DFT results

formula  space group  functional  result
Ba<sub>2</sub>InGe<sub>2</sub>  No. 127  DFT-r2SCAN  N_5d(E<sub>F</sub>) of Ba in states/(eV·Ba atom) 0.52; N_5s(E<sub>F</sub>) of In in states/(eV·In atom) 0.080; N_5p(E<sub>F</sub>) of In in states/(eV·In atom) 0.57; N_4s(E<sub>F</sub>) of Ge in states/(eV·Ge atom) 0.023; N_4p(E<sub>F</sub>) of Ge in states/(eV·Ge atom) 0.46
CaRu4B4  P42/nmc  DFT-r2SCAN  N_3d(E<sub>F</sub>) of Ca in states/(eV·Ca atom) 0.31; N_4d(E<sub>F</sub>) of Ru in states/(eV·Ru atom) 1.40; N_2p(E<sub>F</sub>) of B in states/(eV·B atom) 0.18
Ca<sub>4</sub>Cu<sub>3</sub>Si  No. 25  DFT-r2SCAN  N_3d(E<sub>F</sub>) of Ca in states/(eV·Ca atom) 0.47; N_3d(E<sub>F</sub>) of Cu in states/(eV·Cu atom) 0.062; N_3p(E<sub>F</sub>) of Si in states/(eV·Si atom) 0.36
Ca<sub>3</sub>AgZn<sub>2</sub>  No. 123  DFT-r2SCAN  N_3d(E<sub>F</sub>) of Ca in states/(eV·Ca atom) 0.69; N_4d(E<sub>F</sub>) of Ag in states/(eV·Ag atom) 0.029; N_3d(E<sub>F</sub>) of Zn in states/(eV·Zn atom) 0.006
Fe<sub>11</sub>Co<sub>5</sub>  No. 123  DFT-r2SCAN  N_3d(E<sub>F</sub>) of Fe in states/(eV·Fe atom) 0.33; N_3d(E<sub>F</sub>) of Co in states/(eV·Co atom) 0.30
La<sub>2</sub>ZrPd<sub>9</sub>  No. 123  DFT-r2SCAN  N_5d(E<sub>F</sub>) of La in states/(eV·La atom) 0.31; N_4f(E<sub>F</sub>) of La in states/(eV·La atom) 0.033; N_4d(E<sub>F</sub>) of Zr in states/(eV·Zr atom) 0.40; N_4d(E<sub>F</sub>) of Pd in states/(eV·Pd atom) 0.041
Cs3In2I7  I4/mmm  r²SCAN+rVV10  N_5s(E<sub>F</sub>) of In in states/(eV·In atom) 0.38; N_5p(E<sub>F</sub>) of In in states/(eV·In atom) 0.092; N_5p(E<sub>F</sub>) of I in states/(eV·I atom) 0.11
RuIBr<sub>2</sub>  No. 38  r²SCAN+rVV10  N_4d(E<sub>F</sub>) of Ru in states/(eV·Ru atom) 0.69; N_5p(E<sub>F</sub>) of I in states/(eV·I atom) 0.41; N_4p(E<sub>F</sub>) of Br in states/(eV·Br atom) 0.12